Computed values

tetragonal Hf4CP (space group I4_1md) by r2SCAN+rVV10 => unit cell volume (Z = 4) 444.9 Å³
triclinic manganese chromium oxide MnCrO3 (space group P-1) by r2SCAN+U => unit cell volume (Z = 2) 100.2 Å³, volume per atom 10.02 Å³